We ran r²SCAN on Pt2Cu5Ge (Pbam) and found that its convex hull distance ΔE_hull is 15 meV per atom, its E_coh per atom is 4.52 eV/atom, its electronic density of states at the Fermi level N(EF) is 0.36 per eV per atom, its bare Sommerfeld coefficient is 6.72 mJ/(mol K²), its density ρ is 12.57 g/cc and its DFT+SOC formation energy is -0.173 eV/atom.
We ran r²SCAN on GeSiO4 (P3121, #152) and found that its volume V at room temperature is 13.20 Å3/atom, its density at room temperature is 3.45 g/cc, its static bulk modulus is 42 GPa, its incompressibility at 0 K is 41 GPa, its incompressibility at room temperature is 41 GPa and its heat capacity Cp at room temperature is 96.6 J/(mol K).
When PdPt3Te8 (C2/m, #12) is calculated with r²SCAN+rVV10, the convex hull distance ΔE_hull is 1 meV per atom, the E_coh per atom is 3.98 eV/atom, the electronic density of states at the Fermi level N(EF) is 0.43 per eV per atom, the bare Sommerfeld coefficient is 12.1 mJ/(mol K²), the density ρ is 9.56 g/cc and the DFT+SOC formation energy is -0.385 eV/atom.
We ran r²SCAN on atacamite dicopper chloride trihydroxide (Cu2(OH)3Cl) and found that its S_vib at 50 K is 11.7 J/(mol K), its S_vib at 100 K is 43.2 J/(mol K), its S_vib at 200 K is 103.5 J/(mol K), its S_vib at 298 K is 153.9 J/(mol K), its S_vib at 600 K is 266.4 J/(mol K) and its S_vib at 1000 K is 361.8 J/(mol K).
When In2W2O5 (P21/c, #14) is calculated with PET-MAD, harmonic, on a structure that the potential relaxed and DFT didn't, the first phononic band gap edge ratio from a machine-learned interatomic potential (upper/lower, 1 when there is no gap) is 1.08, the vibrational zero-point energy calculated with a machine learning force field is 58.9 meV per atom and the MLIP vibrational entropy S_vib at 298 K is 208.8 J/(mol K).
When Ni3GeS4 (Pmm2, #25) is calculated with PBEsol+DMFT, the γ is 24.720 mJ/(mol K²).
We ran PBEsol+DMFT on Pd2PtNi5 (Cmmm, #65) and found that its γ is 125.68 mJ/(mol K²).
We ran a learned potential, harmonic, at constant volume, without any electrons' part, on a structure that the potential relaxed and DFT didn't on BaInO (Pbcm) and found that its harmonic phonon heat capacity at 298 K calculated with a machine-learned potential is 71.4 J/(mol K).
We ran r²SCAN on BaPd2GeAs (I4/mmm, #139) and found that its convex hull distance ΔE_hull is 53 meV per atom, its E_coh per atom is 4.18 eV/atom, its electronic density of states at the Fermi level N(EF) is 0.38 per eV per atom, its bare Sommerfeld coefficient is 4.45 mJ/(mol K²) and its density ρ is 7.84 g/cc.
When Ti2W10Al3Cu (Fmm2) (+1.5% biaxial strain in the (001) plane) is calculated with PBEsol+DMFT, the γ is 32.02 mJ/(mol K²).
We ran r²SCAN on MgRhPt (Imma, #74) and found that its convex hull distance ΔE_hull is 155 meV per atom, its E_coh per atom is 4.73 eV/atom, its electronic density of states at the Fermi level N(EF) is 0.48 per eV per atom, its bare Sommerfeld coefficient is 3.39 mJ/(mol K²), its density ρ is 10.84 g/cc and its DFT+SOC formation energy is -0.446 eV/atom.
We ran r²SCAN on TaNiP8 (P-31c) and found that its E_coh per atom is 4.30 eV/atom, its electronic density of states at the Fermi level N(EF) is 0.38 per eV per atom, its bare Sommerfeld coefficient is 8.9 mJ/(mol K²), its density ρ is 5.32 g/cc and its DFT+SOC formation energy is -0.328 eV/atom.
When Ti6Fe5Ru (Immm) is calculated with r²SCAN, the convex hull distance ΔE_hull is 11 meV per atom, the E_coh per atom is 5.13 eV/atom, the electronic density of states at the Fermi level N(EF) is 0.19 per eV per atom, the bare Sommerfeld coefficient is 5.3 mJ/(mol K²) and the density ρ is 7.11 g/cc.
When Ni2FeF6 (P42/mnm, #136) is calculated with harmonic phonons (r²SCAN+U, with PBEsol+U's Born charges), the ω_upper/ω_lower of the lowest-lying phonon gap (r2SCAN+U, 1 if none) is 1, the phonon zero-point energy EZP from r2SCAN with a Hubbard U correction is 52.3 meV per atom, the lattice vibrational entropy at 298 K from r²SCAN+U harmonic phonons is 202.5 J/(mol K) and the r2SCAN+U harmonic constant-volume heat capacity at 298 K is 189.9 J/(mol K).
When DyCuSi (P63/mmc) is calculated with r²SCAN, the convex hull distance ΔE_hull is 0.0 meV per atom, the electronic density of states at the Fermi level N(EF) is 0.37 per eV per atom, the bare Sommerfeld coefficient is 2.64 mJ/(mol K²) and the density ρ is 7.64 g/cc.
When γ-TiAl (P4/mmm) is calculated with PBEsol+DMFT, the γ is 5.834 mJ/(mol K²).